DFT results

RbMgTiF6 [Imma] by r²SCAN+U -> per-atom electron population of the occupied Rb(4p) states 6.0, VBM-referenced center of mass of the occupied Rb 4p partial DOS -11.29 eV, per-atom electron population of the occupied Ti(3d) states 1.9, VBM-referenced center of mass of the occupied Ti 3d partial DOS -3.64 eV, per-atom electron population of the occupied F(2p) states 5.7, VBM-referenced center of mass of the occupied F 2p partial DOS -5.54 eV
bismuth technetium oxide (Bi3TcO7) [P21] by r2SCAN -> per-atom electron population of the occupied O(2p) states 5.0, centre of gravity of the occupied O 2p states with respect to the Fermi energy -3.94 eV
Ac-Hg-Al compound AcHg2Al2 [P4/nmm] by r2SCAN -> per-atom electron population of the occupied Al(3p) states 2.6, centre of gravity of the occupied Al 3p states with respect to the Fermi energy -3.18 eV
Fe3Ta2Se8 [Pbam] by r2SCAN -> per-atom electron population of the occupied Fe(3d) states 6.6, centre of gravity of the occupied Fe 3d states with respect to the Fermi energy -2.98 eV, per-atom electron population of the occupied Ta(5d) states 3.9, per-atom electron population of the occupied Se(4p) states 4.4, centre of gravity of the occupied Se 4p states with respect to the Fermi energy -3.62 eV
sodium hexachlorotitanate(III) (Na3TiCl6) [P21/c] by r²SCAN+U -> per-atom electron population of the occupied Ti(3d) states 2.4, VBM-referenced center of mass of the occupied Ti 3d partial DOS -2.52 eV, per-atom electron population of the occupied Cl(3p) states 5.6, VBM-referenced center of mass of the occupied Cl 3p partial DOS -2.91 eV
Mg2ZrRh3 [P-3m1] by r2SCAN -> per-atom electron population of the occupied Zr(4d) states 2.9, centre of gravity of the occupied Zr 4d states with respect to the Fermi energy -3.01 eV, per-atom electron population of the occupied Rh(4d) states 8.6, centre of gravity of the occupied Rh 4d states with respect to the Fermi energy -2.44 eV
rubidium potassium neptunium bromide (RbK2NpBr6) [P21/c] by r²SCAN+U -> per-atom electron population of the occupied Rb(4p) states 6.0, VBM-referenced center of mass of the occupied Rb 4p partial DOS -10.42 eV, per-atom electron population of the occupied K(3p) states 6.0, VBM-referenced center of mass of the occupied K 3p partial DOS -13.38 eV, per-atom electron population of the occupied Np(6d) states 1.7, per-atom electron population of the occupied Np(5f) states 4.2
Ca5 Cl1 O12 V3 [P63/m] by r2SCAN -> per-atom electron population of the occupied V(3d) states 3.0, VBM-referenced center of mass of the occupied V 3d partial DOS -2.76 eV, per-atom electron population of the occupied O(2p) states 5.0, VBM-referenced center of mass of the occupied O 2p partial DOS -1.65 eV, per-atom electron population of the occupied Cl(3p) states 5.8, VBM-referenced center of mass of the occupied Cl 3p partial DOS -1.45 eV
cesium molybdenum telluride (CsMo3Te3) [P63/m] by r²SCAN+rVV10 -> per-atom electron population of the occupied Te(5p) states 4.5, centre of gravity of the occupied Te 5p states with respect to the Fermi energy -3.48 eV
Sr-Mg-Pd compound SrMg2Pd2 [I4/mmm] by r2SCAN -> per-atom electron population of the occupied Pd(4d) states 9.7, centre of gravity of the occupied Pd 4d states with respect to the Fermi energy -3.00 eV
zirconium tantalum zinc carbide (Zr2Ta4Zn3C3) [C2/c] by r2SCAN -> per-atom electron population of the occupied C(2p) states 3.3, centre of gravity of the occupied C 2p states with respect to the Fermi energy -4.49 eV
bismuth indium tantalum oxide (Bi3InTa4O16) [P1] by r2SCAN -> per-atom electron population of the occupied In(5p) states 0.7, VBM-referenced center of mass of the occupied In 5p partial DOS -3.75 eV, per-atom electron population of the occupied Ta(5d) states 2.3, VBM-referenced center of mass of the occupied Ta 5d partial DOS -4.11 eV, per-atom electron population of the occupied O(2p) states 4.9, VBM-referenced center of mass of the occupied O 2p partial DOS -2.78 eV
C12H36Br8N6O2Pd3 [P-1] by r²SCAN+rVV10 -> per-atom electron population of the occupied N(2p) states 4.0, VBM-referenced center of mass of the occupied N 2p partial DOS -6.78 eV, per-atom electron population of the occupied H(1s) states 0.6, VBM-referenced center of mass of the occupied H 1s partial DOS -6.10 eV, per-atom electron population of the occupied Pd(4d) states 8.9, VBM-referenced center of mass of the occupied Pd 4d partial DOS -1.38 eV
Cr-Rh-Zn compound CrRh5Zn2 [I4/mmm] by r2SCAN -> per-atom electron population of the occupied Cr(3d) states 4.9, centre of gravity of the occupied Cr 3d states with respect to the Fermi energy -2.32 eV, per-atom electron population of the occupied Rh(4d) states 8.4, centre of gravity of the occupied Rh 4d states with respect to the Fermi energy -2.79 eV, per-atom electron population of the occupied Zn(3d) states 10, centre of gravity of the occupied Zn 3d states with respect to the Fermi energy -7.20 eV
strontium bismuth titanate (SrBi4Ti4O15) [Cmc21] by r2SCAN -> per-atom electron population of the occupied O(2p) states 5.0, VBM-referenced center of mass of the occupied O 2p partial DOS -2.35 eV
Al2 K3 O12 P3 [Pna21] by r2SCAN -> per-atom electron population of the occupied K(3p) states 6.0, VBM-referenced center of mass of the occupied K 3p partial DOS -11.26 eV, per-atom electron population of the occupied Al(3p) states 0.7, VBM-referenced center of mass of the occupied Al 3p partial DOS -5.15 eV, per-atom electron population of the occupied P(3p) states 1.1, VBM-referenced center of mass of the occupied P 3p partial DOS -5.29 eV